First-principles data

Cu2 Ga1 Li1 S4 in Fmm2 | PET-OMat-S (machine-learned potential) | volume of the unit cell: 607.4 Å³ | number of formula units Z: 4
F8 Mg1 Zn3 in Immm | MACE-MPA-0 (machine-learned potential) | volume of the unit cell: 289.4 Å³ | number of formula units Z: 2
La2 O11 Ti4 in R-3c | r²SCAN | volume of the unit cell (hexagonal axes, 102 atoms): 1156 Å³
FrRbNaSb in P-3m1 | r²SCAN | volume of the unit cell (Z = 2): 362.8 Å³